compound & space group & method & zero point swelling [% of volume] & volume at 300 K [Å³/atom] & density at 300 K [g/cm³] & static bulk modulus [GPa] & bulk modulus at 0 K [GPa] & bulk modulus at 300 K [GPa] \\
\hline
CoRu7 & P-6m2 & r2SCAN meta-GGA & 0.32 & 13.27 & 11.99 & 310 & 306 & 301 \\